Cd$_{4}$Te$_{3}$Se (P$\bar{4}$3m) was studied in r²SCAN+rVV10, where its isochoric specific heat at 298 K equals 0.213 J/(g K).
LiBaYBr$_{6}$ (P$\bar{3}$1c) was studied in r²SCAN+rVV10, where its hole mass (in the ab plane) equals 11 m_e and its hole mass (along c) equals 2.2 m_e.